DFT results

HSEsol predicts that tetragonal AgGa2PSe2 (space group I-4m2) ((001)-plane biaxial strain: -0.5%) has a calculated minimum direct band gap of 1.210 eV.
GW (G0W0 from r²SCAN) gives CaSnO3 (space group Pnma) a calculated band gap E_g of 4.8 eV. In experiments on it, the optical gap is 4.44 eV (perovskite).
r²SCAN+rVV10 with HSE06 band edges gives a ZrN(100) (Fm-3m)/ZnAl2Te4(100) (I-4) Schottky contact (remark: this method failed a lab check: a barrier's change between two metals on one substrate) an electron barrier height of 1.17 eV and a hole barrier height of 1.02 eV.
r2SCAN predicts that monoclinic Mg2Ag2Au3 (space group C2/m) has a reflectance at 450 nm of 64 %, a reflectance at 550 nm of 77 %, a reflectance at 633 nm of 84 % and a reflectance at 650 nm of 85 %.
r2SCAN predicts that trigonal HfW3C2As2 (space group P3m1) has a V/N of 14 Å³ per atom.
HSE06 with spin–orbit coupling gives In0.5Ga0.5P/In0.125Al0.5Ga0.375As0.4375P0.5625 on GaAs(001) a conduction band offset (second layer relative to the first layer) of -0.00992 eV, a valence band offset (first layer relative to the second layer) of -0.00346 eV, a calculated E_g(first layer) of 1.94 eV and a calculated E_g(second layer) of 1.93 eV.
HSE06 predicts that trigonal Bi2Sn2S5 (space group P-3m1) has a calculated band gap E_g of 0.8 eV.
r2SCAN predicts that gadolinium-155 Mössbauer spectra of orthorhombic CeGdAl2O6 (space group Imm2) has a Gd Mössbauer isomer shift with respect to a source in SmPd3 of 0.60 mm/s, a gadolinium nuclear quadrupole coupling e²Qq of -4.07 mm/s, an electric field gradient (EFG) V_zz at gadolinium nuclei of -9.24 ×10²¹ V/m² and an EFG asymmetry parameter η at the Gd site of 0.49.
r2SCAN predicts that monoclinic BaVO2(AsO4) (space group P2_1/c) has an electron effective mass at 41° from the normal to the ab plane of 12 m₀, an electron effective mass m_e* along the b direction of 13 m₀ and an effective mass of electrons at an angle of 41° to the crystallographic a axis of 27 m₀.
r2SCAN predicts that tetragonal Zr3Ni4Bi4 (space group I-42m) (temp. 600 K) has a grain-interior phonon thermal conductivity parallel to a at 100 nm grain size of 2.1 W m-1 K-1, a single-grain lattice thermal conductivity κ_l (b axis, 100 nm grain) of 2.1 W m-1 K-1 and a lattice contribution to the thermal conductivity along c within one grain of size 100 nm of 2.0 W m-1 K-1.
HSE06 predicts that monoclinic Ti5FeSn2O (space group Cm) has a calculated band gap E_g of 0.0 eV.
HSE06 gives tetragonal Ba2LuAgO4 (space group P4/mmm) (with the lattice vectors of Ba2ScAgO4) a lowest optical phonon frequency at Γ (imaginary shown as negative) of 68.77 cm^-1.
r²SCAN+rVV10 gives monoclinic K3Ho2TmSe6 (space group C2/m) an E_f of -2.1 eV/atom.
SevenNet-l3i5 (machine-learned potential) predicts that Mg2Hf2Pt4SbAs3 (space group C2) has a V/N of 20 Å³ per atom.
PBEsol+DMFT at 600 K with a fixed double counting predicts that ZrCr2 (space group Cmcm) has a share of the density of states projected onto magnetic ions at the poorer gap edge in dynamical mean-field theory (0 if there is no gap or a wide band sets it) of 0.00 %.
r²SCAN+rVV10 with HSE06 band edges gives the Te self-interstitial (Te_{i}) in cubic ordered CdTe0.75Se0.25 (space group P-43m) a charge-state transition level (+2/+1) referenced to the VBM of 0.13 eV, a charge-state transition level (+2/+1) under the CBM of 1.31 eV, a charge-state transition level (+1/0) referenced to the VBM of 0.29 eV and a charge-state transition level (+1/0) under the CBM of 1.15 eV.
r2SCAN predicts that Ga on the Al site (Ga_{Al}) in tetragonal Cu2ZnAlSe4 (space group I-42m) (substituted fraction x = 1/4) has a substitutional energy of 0.7 eV.
r2SCAN gives orthorhombic Sc3VC4 (space group Immm) an E_f of -0.6 eV/atom.
r²SCAN+rVV10 gives triclinic AgMn(IO3)4 (space group P-1) an electron effective mass at 21° from the normal to the ab plane of 30 m₀.
r2SCAN gives trigonal Sc3ZrGe2C2 (space group P3m1) a shortest Sc–C distance of 2.28 Å, a shortest Zr–C distance of 2.28 Å, a shortest Zr–Ge distance of 2.91 Å and a shortest Sc–Ge distance of 2.92 Å.
r²SCAN+U predicts that ilmenite-type MnTiO3 (temp. 300 K) has a grain-interior phonon thermal conductivity parallel to a at 100 nm grain size of 5.6 W m-1 K-1, a single-grain lattice thermal conductivity κ_l (b axis, 100 nm grain) of 5.6 W m-1 K-1 and a lattice contribution to the thermal conductivity along c within one grain of size 100 nm of 4.6 W m-1 K-1.
r2SCAN predicts that Li4Cu3Mn3Sb2O16 (space group Cm) has a calculated band gap E_g of 0.2 eV.
r2SCAN predicts that orthorhombic Ba4AlSbO8 (space group Cmmm) has an average on-site force constant of Ba of 123 N/m, an average on-site force constant of Al of 203 N/m, an average on-site force constant of Sb of 567 N/m and an average on-site force constant of O of 155 N/m.
r²SCAN+rVV10 shifted to the HSE06 gap gives monoclinic LaGaSe2 (space group C2) a n(589 nm, E ⊥ ab) of 4.01, a refractive index n_b at 589 nm of 4.23 and a refractive index n_a at 589 nm of 4.47.